{"compound": "MnNiAs", "space_group": "P-62m", "method": "r2SCAN", "magnetic moment [μB per formula unit]": 0.00}